Calculated properties

With r²SCAN, we obtain for HgAg<sub>2</sub>SiO<sub>4</sub> (Pmn2<sub>1</sub>, no. 31) a net magnetic moment of 0.00 μB per formula unit. Calculations on Zn<sub>4</sub>Mn<sub>3</sub>Cr (P4/mmm, no. 123) with PBE (remark: not the ground state) yield a net magnetic moment of 11.47 μB per formula unit. Calculations on CuAg<sub>18</sub>N<sub>6</sub>Se<sub>5</sub>O<sub>18</sub> (P3, no. 143) with r²SCAN yield a net magnetic moment of 3.00 μB per formula unit. With r²SCAN, we obtain for Rb3Li2CuF9 (P-3m1) a net magnetic moment of 1.00 μB per formula unit. With r2SCAN+rVV10, we obtain for K3Cu3P2 (R-3m) a net magnetic moment of 0.00 μB per formula unit. With PBEsol, we obtain for TiRuSrBaO<sub>6</sub> (P4<sub>2</sub>/mmc, no. 131) (remark: doubtful) a net magnetic moment of 0.15 μB per formula unit. Calculations on Mn<sub>2</sub>BaSb<sub>2</sub> (I4/mmm, no. 139) with PBEsol+SOC (remark: not the ground state) yield a net magnetic moment of 7.06 μB per formula unit. With SCAN+rVV10, we obtain for Au<sub>5</sub>Cr (P2/m, no. 10) (remark: not the ground state) a net magnetic moment of 4.36 μB per formula unit. Calculations on TcO(SO4)·H2O (C2/m) with r²SCAN yield a net magnetic moment of 3.0 μB per formula unit. With r²SCAN, we obtain for B2 CoGa (Pm-3m) a net magnetic moment of 0.00 μB per formula unit. Calculations on Hf2ZnH2 (I4/mmm) with r²SCAN yield a net magnetic moment of 0.00 μB per formula unit. With r²SCAN, we obtain for GdZnPO (R-3m) (remark: other calculations of this phase find no net moment) a net magnetic moment of 7.0 μB per formula unit. Calculations on ZnPtTh (Pnma, no. 62) with PBEsol yield a net magnetic moment of 0.00 μB per formula unit. Calculations on PuUBa<sub>2</sub>S<sub>6</sub> (P2<sub>1</sub>/c, no. 14) with r2SCAN+rVV10 yield a net magnetic moment of 6.0 μB per formula unit. Calculations on Ir<sub>3</sub>NiSi<sub>2</sub> (P2<sub>1</sub>/m, no. 11) with r²SCAN yield a net magnetic moment of 0.00 μB per formula unit. Calculations on Mn2Rh4SnSb (R-3m) with r²SCAN yield a net magnetic moment of 10.81 μB per formula unit. With r²SCAN, we obtain for LaP<sub>3</sub> (C2/m, no. 12) a net magnetic moment of 0.00 μB per formula unit. Calculations on Hf2TaC2N (P4/nmm) with r²SCAN yield a net magnetic moment of 0.00 μB per formula unit. With TM, we obtain for Ti2MnTe6 (C2/m) a net magnetic moment of 3.28 μB per formula unit. Calculations on Mo<sub>2</sub>LiNS<sub>3</sub> (Pm, no. 6) with r2SCAN+rVV10 yield a net magnetic moment of 0.00 μB per formula unit. With r²SCAN, we obtain for MgPd5Al3Si (R3m) a net magnetic moment of 0.00 μB per formula unit. Calculations on FeCo7 (P4/mmm) with LDA yield a net magnetic moment of 13.53 μB per formula unit. Calculations on Mn<sub>5</sub>Cu<sub>3</sub>Li<sub>2</sub>Te<sub>10</sub> (P2, no. 3) with r2SCAN+rVV10 yield a net magnetic moment of 20.0 μB per formula unit. Calculations on RuV<sub>2</sub>N (P6<sub>3</sub>/mmc, no. 194) with r²SCAN yield a net magnetic moment of 0.00 μB per formula unit. With r²SCAN, we obtain for Zn<sub>3</sub>LuCaNaO<sub>6</sub> (P2<sub>1</sub>2<sub>1</sub>2<sub>1</sub>, no. 19) a net magnetic moment of 0.00 μB per formula unit. Calculations on R-Nb<sub>2</sub>O<sub>5</sub> (C2/m, no. 12) with HSE06 yield a net magnetic moment of 0.00 μB per formula unit. Calculations on Y<sub>2</sub>SeCl<sub>2</sub> (R-3m, no. 166) with r2SCAN+rVV10 yield a net magnetic moment of 0.00 μB per formula unit. Calculations on MoKCs<sub>2</sub>Br<sub>4</sub>F<sub>2</sub> (I4/mmm, no. 139) with HSE06 (remark: another spin order may be lower) yield a net magnetic moment of 3.0 μB per formula unit. With PBEsol+SOC, we obtain for CoRbKF<sub>6</sub> (F-43m, no. 216) (remark: another spin order may be lower) a net magnetic moment of 1.00 μB per formula unit. Calculations on momoiite (V<sub>2</sub>Mn<sub>3</sub>Si<sub>3</sub>O<sub>12</sub>) with r2SCAN+U (remark: the magnetic order is undecided) yield a net magnetic moment of 19.0 μB per formula unit. With r²SCAN, we obtain for MnThP (Pnma, no. 62) a net magnetic moment of 3.10 μB per formula unit. With r2SCAN+U, we obtain for Ni<sub>5</sub>La<sub>9</sub>O<sub>19</sub> (Fmm2, no. 42) a net magnetic moment of 0.00 μB per formula unit.